First-principles data

According to PBE, LiFeRh2 (space group Fm-3m) has a volume of the conventional unit cell of 204.8 Å³ and a number of formula units Z of 4.
At the PET-OMAD-S (machine-learned potential) level, In₂AlAsSb₂ (space group F222, no. 22) shows a volume of the conventional unit cell of 573.6 Å³ and a number of formula units Z of 4.
At the r2SCAN level, Pt2NiAg (space group R-3m) shows a volume of the conventional unit cell (hexagonal axes) of 177.4 Å³ and a number of atoms in the cell of 12.
According to LAK, Li2HOCl (space group Pnma) has a volume of the conventional unit cell (Z = 4) of 290.7 Å³ and a volume per atom of 14.53 Å³.